DFT results

compound & symmetry & functional & volume of the conventional unit cell [Å³] & number of formula units Z \\
\hline
monoclinic InGa2Al2As5 & Cm & PET-OMAD-S (machine-learned potential) & 476.0 & 2 \\